Simulation summary

copper metagermanate (CuGeO₃) (space group R3c, No. 161)
functional: PBEsol
unit cell volume (hexagonal axes): 286.8 Å³
number of atoms in the cell: 30

Yb₂CdPb (space group P4/mmm, No. 123)
functional: r2SCAN
unit cell volume: 109.0 Å³
number of atoms in the cell: 4

Ba₂HgMoO₆ (space group R3̄, No. 148)
functional: r2SCAN
unit cell volume (hexagonal axes): 450.0 Å³
number of atoms in the cell: 30

TiWC (space group P3m1)
functional: RPBE
unit cell volume: 38.50 Å³
number of atoms in the cell: 3

YIn2S3 (space group P-3m1)
functional: PBEsol
unit cell volume: 141.7 Å³
number of formula units Z: 1

ScTiSnN (space group P3̄m1, No. 164)
functional: PET-OMAD-S (machine-learned potential)
unit cell volume: 121.5 Å³
number of formula units Z: 2

Ti₃CBi (space group Cmcm, No. 63)
functional: r²SCAN+rVV10
unit cell volume (20 atoms): 319.6 Å³

ScNiZn₄ (space group P6̄m2, No. 187)
functional: OFR2
volume of the conventional unit cell (Z = 1): 87.70 Å³

Ru₅Ni₃Ag₂ (space group Cmmm, No. 65)
functional: PBE
unit cell volume (20 atoms): 273.8 Å³
volume per atom: 13.69 Å³

CaAuAs (space group P6̄m2, No. 187)
functional: r2SCAN
unit-cell volume (3 atoms): 68.21 Å³

Ba₂PbTi₃O₉ (space group P4/mmm, No. 123)
functional: PBEsol
volume of the conventional unit cell: 185.3 Å³
number of formula units Z: 1
volume per atom: 12.36 Å³

TaV₃WRu (space group Imm2, No. 44)
functional: PET-OMat-S (machine-learned potential)
conventional cell volume: 353.3 Å³
number of atoms in the cell: 24
volume per atom: 14.72 Å³

magnesium ditantalate (MgTa₂O₆) (space group Pbcn, No. 60)
functional: HSE06
unit cell volume: 403.9 Å³
number of formula units Z: 4

Mg₂CdZn₃O₆ (space group Cm, No. 8)
functional: r2SCAN
volume of the unit cell: 300.4 Å³
number of atoms in the cell: 24

cubic spinel zinc orthogermanate
functional: r²SCAN+rVV10
unit cell volume: 573.0 Å³
number of formula units Z: 8

CaSb2F12 (space group R-3)
functional: r²SCAN+rVV10
unit cell volume (hexagonal axes, 45 atoms): 634.0 Å³
volume per atom: 14.09 Å³

LiBa₃Ti₅Ta₃O₂₁ (space group Cmc2₁, No. 36)
functional: r2SCAN
volume of the conventional unit cell (Z = 4): 1666 Å³

CsTl2TaO4 (space group Cm)
functional: PBEsol
unit cell volume (16 atoms): 364.9 Å³

LaSc3As4 (space group Cmmm)
functional: MACE-MPA-0 (machine-learned potential)
unit cell volume: 366.5 Å³
number of formula units Z: 2

In₅Ga₃Sb₄As₄ (space group R3m, No. 160)
functional: r2SCAN
volume of the conventional unit cell (hexagonal axes): 1420 Å³
number of atoms in the cell: 48

BaSrAl₄Te₄Se₄ (space group C222, No. 21)
functional: PBEsol
volume of the unit cell: 853.4 Å³
number of formula units Z: 2
volume per atom: 30.48 Å³

Hf5Zr3N4 (space group Cm)
functional: PET-OMAD-S (machine-learned potential)
cell volume (24 atoms): 369.6 Å³

ZrW2MoSi4 (space group C2/m)
functional: PBEsol
volume of the conventional unit cell (16 atoms): 246.0 Å³
volume per atom: 15.38 Å³

CuBGeS₄ (space group I4̄, No. 82)
functional: MS0
unit cell volume: 251.1 Å³
number of atoms in the cell: 14